We ran HSE06 with independent particles, at long wavelengths on triclinic MgMo2S4 [P-1] (wavelength: 193) and found that its long-wavelength refractive index (HSE06-IPA) is 3.31 and its long-wavelength birefringence in the independent-particle approximation with HSE06 bands is 0.794.